DFT results

CoRh (P-3m1)
functional: PBEsol+SOC
calculated band gap: 0.00 eV

Ga4SnO7 (gallium tin oxide) (#31)
functional: DD-r²SCANH with spin-orbit coupling
calculated band gap: 5.10 eV